{"compound": "CsCl-type CdLa", "method": "PBEsol", "unit cell volume (2 atoms) [Å³]": 57.55}
{"compound": "PrTeI", "space_group": "Pmmn", "method": "HSE06", "unit cell volume [Å³]": 287.6, "number of atoms in the cell": 6}
{"compound": "TiTe4", "space_group": "P4/mcc", "method": "LDA", "unit cell volume (Z = 2) [Å³]": 270.7}
{"compound": "cubic SnCsBr3", "space_group": "Pm-3m", "method": "PBE", "unit cell volume [Å³]": 204.8, "number of formula units Z": 1}
{"compound": "delta-MoN", "space_group": "P63mc", "method": "LDA", "volume of the conventional unit cell (16 atoms) [Å³]": 155.2}
{"compound": "NbP", "space_group": "I41md", "method": "WC", "cell volume V (8 atoms) [Å³]": 125.3, "volume per atom [Å³]": 15.66}
{"compound": "UPtIn", "space_group": "P-62m", "method": "r2SCAN", "unit cell volume (Z = 3) [Å³]": 200.4}
{"compound": "Ca4GeTe2S3", "space_group": "C2", "method": "r2SCAN", "conventional cell volume (Z = 2) [Å³]": 535.5}